DFT (r2SCAN) predicts that cubic SnZn4Ag (F-43m) has an E_f of 0.11 eV atom⁻¹.
DFT (r2SCAN) gives Ti6BP2 (P-62m) an E_f of -1.02 eV atom⁻¹.
DFT (LDA) predicts that tetragonal W4Ta (I4/m) (remark: doubtful: it includes the strain energy of another functional's geometry) has an E_f of -0.07 eV atom⁻¹.
DFT (r2SCAN) gives rhombohedral RuAlBa2O6 (R-3m) an E_f of -2.56 eV atom⁻¹.
r2SCAN+U gives tetragonal Ni2TlRb2F7 (I4/mmm) an E_f of -2.51 eV atom⁻¹.
optB88-vdW gives trigonal Mo3S4Te2 (P-3m1) (remark: doubtful: it includes the strain energy of another functional's geometry) an E_f of -0.63 eV atom⁻¹.
SCAN gives linzhiite (FeSi2) an E_f of -0.31 eV atom⁻¹. Experimentally, it has a formation enthalpy of -77.8 kJ/mol (tetragonal).
SevenNet-0 (machine-learned potential) gives Mn2VB4 (P1) an E_f of -0.60 eV atom⁻¹.
r2SCAN+rVV10 predicts that tetragonal Hf3MgN4 (I4/mmm) has an E_f of -1.89 eV atom⁻¹.
DFT (r2SCAN) gives tetragonal Cr2Zr (I4_1/amd) an E_f of 0.12 eV atom⁻¹.
revPBE+D3 gives cubic Ag3Ba4Ge20 (Pm-3n) an E_f of -0.28 eV atom⁻¹.
optB86b-vdW predicts that Pb2HgO2I2 (C2/m) has an E_f of -0.83 eV atom⁻¹.
DFT (r2SCAN) predicts that cubic Ti3ScN4 (Pm-3m) has an E_f of -1.98 eV atom⁻¹.
TM gives triclinic C13H6Te12 (P-1) (remark: doubtful: it includes the strain energy of another functional's geometry) an E_f of 0.53 eV atom⁻¹.
DFT (PBEsol) predicts that HgMn3Se3Te (P3m1) (remark: not the ground state) has an E_f of -0.12 eV atom⁻¹.
r2SCAN-L predicts that HfTe2 (P63/mmc) (remark: doubtful: it includes the strain energy of another functional's geometry) has an E_f of -0.81 eV atom⁻¹.